Computed values

Within HSE06 hybrid DFT, the (001) face of CsBa₂Cr₂F₁₁ [I4/mmm, no. 139] (half a plane of CsF termination above Cr, from the bulk band edges) is found to have a conduction band minimum below the vacuum level of 1.26 eV. The (11-20) surface of Y2PtTe [R-3m] (6.1 Å film) was studied in r2SCAN+D3(BJ), where its conduction band minimum below the vacuum level equals 3.13 eV. The (101) face of Ti₂VO₆ [P4₂/mnm, no. 136] (O termination above V, from the bulk band edges) was studied in r2SCAN+U, where its conduction band minimum below the vacuum level equals 5.10 eV. Within r2SCAN+rVV10, the (001) face of Ag₂In₂Te₃S [C2, no. 5] (half a plane of Te termination above Ag, from the bulk band edges) is found to have a conduction band minimum below the vacuum level of 4.89 eV.